Calculated properties

Within DFT (r2SCAN), BCrW (#62) is found to have an electric field gradient V_zz at W of 5.45 ×10²¹ V/m², an asymmetry parameter η of the W EFG tensor of 0.40, an electric field gradient V_zz at Cr of 2.14 ×10²¹ V/m², an asymmetry parameter η of the Cr EFG tensor of 0.17, a Cr NQCC (absolute value) of 7.77 MHz and a highest nuclear quadrupole resonance frequency of chromium of 3.90 MHz.
Within DFT (r2SCAN), Sr6IrAg (P-31c) is found to have an E_form of -0.17 eV atom⁻¹.
A (10-17) slab of AgCaI3 (#148) was studied in DFT (r2SCAN), where its surface ionization potential (IP) equals 6.57 eV.
Within DFT (r2SCAN), B2Ni3Pt2 (#12) (P = 3 GPa) is found to have an atomic volume of 10.4 A^3/atom.
Within DFT (r2SCAN), TlCuMnSe2 (I-4m2) is found to have a mean Tl Bader volume of 30.0 Å³, a mean Cu Bader volume of 14.3 Å³, a mean Mn Bader volume of 12.9 Å³ and a mean Se Bader volume of 28.6 Å³.
Within r²SCAN+U shifted to the HSE06 gap, CoF6ScTl (#12) is found to have a refractive index n (λ → ∞) of 1.58, an ion-clamped dielectric constant of 2.50, a real part of the complex refractive index at 589 nm of 1.60, a Δn(λ → ∞) of 0.009, an optical anisotropy Δn (589 nm) of 0.007 and a reciprocal dispersive power of 41.
Within GFN1-xTB (tight binding), a substitutional Bi impurity at the Si site (next to 4 C) in disilicon carbide (#119) (1-in-20 replacement) is found to have a D(E) averaged from about 0.4 eV below to about 0.4 eV above E_F of 0.170 states/eV per atom.
Within r²SCAN+rVV10, AgPb2NpS5 (Cmc21) is found to have a mean Ag Bader volume of 20.0 Å³, a mean Pb Bader volume of 24.6 Å³, a mean Np Bader volume of 18.1 Å³ and a mean S Bader volume of 26.1 Å³.
Within HSE06+BSE, ScInO3 (P2/m) (on the lattice of GaInO3) is found to have a binding energy E_bind of the lowest momentum-direct exciton of 0.879 eV and an energy of the first bright exciton of 2.101 eV.
Within r²SCAN+rVV10, LiTlNbCl6 (P-31c) is found to have a Nb local moment of 0.65 μB.
Fe5Ga2Si (#139) was studied in DFT (r2SCAN), where its 11 component of the elastic stiffness tensor in Voigt notation equals 215 GPa, its 12 component of the elastic stiffness tensor in Voigt notation equals 148 GPa, its 13 component of the elastic stiffness tensor in Voigt notation equals 114 GPa, its 33 component of the elastic stiffness tensor in Voigt notation equals 214 GPa, its 44 component of the elastic stiffness tensor in Voigt notation equals 92.9 GPa and its 66 component of the elastic stiffness tensor in Voigt notation equals 133 GPa.
Sb substituting for Zn in Ba2ZnO2Cl2 (C2/m) (1 in 6) was studied in hybrid DFT (HSE06), where its calculated maximum gap around the Fermi energy equals 2.256 eV, its calculated energy separation between the highest filled and lowest empty states equals 1.782 eV, its M_tot per cell equals 1 μB and its largest single-site spin moment (m_max) equals 0.124 μB.
ordered Zr0.25Ti0.75Se2 (#166) was studied in r²SCAN+D3(BJ), where its D(E) averaged from about 0.4 eV below to about 0.4 eV above E_F equals 0.215 states/eV per atom, its arithmetic mean of the Voigt and Reuss shear moduli equals 17.45 GPa, its E_VRH equals 45.01 GPa, its single-crystal elastic constant C11 equals 115.1 GPa, its single-crystal elastic constant C12 equals 25.82 GPa and its single-crystal elastic constant C13 equals 10.72 GPa.
Fe3Co4Ge (P4/mmm) was studied in PET-OMat-S (machine-learned potential), where its single-crystal elastic constant C44 equals 120.2 GPa, its Poisson's ratio (Voigt–Reuss–Hill average) equals 0.305, its longitudinal acoustic velocity (polycrystalline average) equals 5.524 km s⁻¹, its polycrystalline transverse sound velocity equals 2.925 km s⁻¹ and its θ_D from elastic constants equals 429.3 K.
Within r²SCAN+rVV10, C30H30CoN4O10 (#2) is found to have a mean N Bader volume of 9.4 Å³, a mean H Bader volume of 6.1 Å³, a mean Co Bader volume of 9.4 Å³, a mean C Bader volume of 10.0 Å³ and a mean O Bader volume of 14.8 Å³.
Within r²SCAN+rVV10, La2OSe2 (#62) (evaluated at temperature T = 300 K) is found to have a median speed of the phonons responsible for heat conduction along the easiest heat-flow direction of 1.6 km s⁻¹ and a median phonon scattering time for heat-carrying modes in the direction of best heat conduction of 8.2 ps.